Computed values

When TiW2 (space group I4/mmm, tetragonal) is calculated with r2SCAN, the energy above hull (E_hull) is 43 meV atom⁻¹, the E_coh is 6.90 eV per atom, the N(E_F) is 0.97 per eV per atom, the band value of the electronic specific heat coefficient is 6.84 mJ/(mol K²), the density ρ is 14.44 g/cm3 and the SOC-corrected formation energy is -0.015 eV per atom. We ran r2SCAN on BaNi2Si (space group Pmmn, orthorhombic) and found that its energy above hull (E_hull) is 0.0 meV atom⁻¹, its E_coh is 4.47 eV per atom, its N(E_F) is 0.41 per eV per atom, its band value of the electronic specific heat coefficient is 3.84 mJ/(mol K²) and its density ρ is 5.95 g/cm3. When Ta2VN3 (space group P-62c, hexagonal) is calculated with PBEsol+DMFT, the Sommerfeld parameter γ is 2.502 mJ/(mol K²). We ran PBEsol+DMFT on Ta6FeAl2 (space group P-62m, hexagonal) and found that its Sommerfeld parameter γ is 13.968 mJ/(mol K²). We ran harmonic phonons (r2SCAN, with PBEsol+U's Born charges) on CuZn3Ni36O40 (space group P-1, triclinic) and found that its ratio of upper to lower edge energy of the lowest-energy phonon gap with the r2SCAN meta-GGA (taken as 1 if gapless) is 1, its vibrational zero-point energy at the r²SCAN level is 57.8 meV atom⁻¹, its r²SCAN-calculated S_vib at 298 K is 1560 J/(mol K) and its molar heat capacity at constant volume at 298 K (harmonic, r²SCAN) is 1632 J/(mol K). When ZrRhSb (space group F-43m, cubic) is calculated with PBEsol, the lowest optical-branch frequency at the BZ center (negative for an imaginary mode) is 187.5 cm⁻¹, the direction-averaged CLTE at 300 K is 6.909 10⁻⁶/K, the mode-averaged Grüneisen parameter at T = 300 K is 1.646, the molar heat capacity at constant pressure and 300 K is 71.37 J/(mol K) and the S at 298.15 K is 96.69 J/(mol K). When BaZn3 (space group Pmmn) is calculated with r2SCAN, the energy above hull (E_hull) is 20 meV atom⁻¹, the E_coh is 1.84 eV per atom, the N(E_F) is 0.58 per eV per atom, the band value of the electronic specific heat coefficient is 5.48 mJ/(mol K²) and the density ρ is 5.69 g/cm3. When TiNbAu (space group P4/nmm, tetragonal) is calculated with PBEsol+DMFT, the Sommerfeld parameter γ is 7.116 mJ/(mol K²). When ordered LaAs0.75Sb0.25 (space group Cmmm, orthorhombic) is calculated with PET-OMAD-S (machine-learned potential), the lowest optical-branch frequency at the BZ center (negative for an imaginary mode) is 39.18 cm⁻¹, the direction-averaged CLTE at 300 K is 11.28 10⁻⁶/K, the mode-averaged Grüneisen parameter at T = 300 K is 1.559, the molar heat capacity at constant pressure and 300 K is 49.66 J/(mol K) and the S at 298.15 K is 90.00 J/(mol K). When C14H14Cu2I2N4 (space group P-1, triclinic) is calculated with r2SCAN+rVV10, the heat capacity C_v at 50 K is 97 J/(mol K), the heat capacity C_v at 100 K is 173 J/(mol K), the heat capacity C_v at 200 K is 270 J/(mol K), the heat capacity C_v at 298 K is 356 J/(mol K), the heat capacity C_v at 600 K is 569 J/(mol K) and the heat capacity C_v at 1000 K is 709 J/(mol K). We ran PBEsol+DMFT on TiHfNbC3 (space group Imm2, orthorhombic) and found that its Sommerfeld parameter γ is 4.182 mJ/(mol K²). When 3R-NbSe2 (double counting: fixed, kelvin: 600) is calculated with r2SCAN+DMFT at 600 K with a fixed double counting, paramagnetic, the paramagnetic DMFT band gap is 0.0 eV, the DMFT mass renormalization is 1.22, the DMFT Sommerfeld coefficient per mole of formula units is 8.3 mJ/(mol K²), the maximum persistent local magnetic moment along one axis in the paramagnetic state (DMFT) is 0.30 μB and the largest single-axis instantaneous local moment from dynamical mean-field theory is 1.68 μB. When NbSe2 (2H, P63/mmc) is measured, the Sommerfeld coefficient is 18.51 mJ/(mol K²). When NbSe2 (trigonal prismatic polymorph) is measured, the band gap is 0 eV (a metal, no gap).